[r2SCAN] BaIrZn3 [#74]: volume per atom = 22 Å³/atom
[r²SCAN with HSE06 band edges] PtIn6Ge2O9 [#225], V_Ge (remark: further charges may be stable): (2+/0) charge transition level above the VBM = 0.27 eV, (2+/0) charge transition level below the CBM = 2.27 eV, (0/3-) charge transition level above the VBM = 0.36 eV, (0/3-) charge transition level below the CBM = 2.19 eV, (3-/4-) charge transition level above the VBM = 1.03 eV, (3-/4-) charge transition level below the CBM = 1.52 eV
[r2SCAN] NaTbO2 [I41/amd], at 300 K: percentage ratio of third-order to harmonic forces under classical thermal sampling = 16, percent 4-phonon contribution to τ⁻¹ of heat-carrying phonons = 25, coherence contribution to lattice thermal conductivity in percent = 5
[r²SCAN+U] CuHgF4 [I4/mcm]: number of electrons in occupied 3d states per Cu atom = 9.1, Cu 3d-band center vs. VBM (occupied states) = -2.45 eV, number of electrons in occupied 5d states per Hg atom = 9.9, Hg 5d-band center vs. VBM (occupied states) = -3.42 eV, number of electrons in occupied 2p states per F atom = 5.7, F 2p-band center vs. VBM (occupied states) = -2.55 eV
[HSE06] HfWO4 [#65]: high-frequency relative permittivity = 5.17, index of refraction = 2.27, reflectance in the transparent region below the gap = 0.151, electronic polarizability αe = 10.2 Å³ per formula unit
[PBEsol] Pd3In [#69]: bulk modulus B = 173 GPa
[r2SCAN] Ti8Al4CN3 [#164]: position of the reflectivity dip = 650 nm, reflectance at the dip minimum = 43 %
[r2SCAN] ScMg7 [#139]: bulk modulus B = 42 GPa